DFT results

Ag4BaO3 [No. 57] | r2SCAN+rVV10 | total magnetic moment per formula unit 0.00 μB
K3ZnH5 [I4/mcm] | GGA-PBE | total magnetic moment per formula unit 0.00 μB
PbICl (lead chloroiodide) [No. 62] | r2SCAN+rVV10 | total magnetic moment per formula unit 0.00 μB
InPSi2 [No. 31] | r2SCANh | total magnetic moment per formula unit 0.00 μB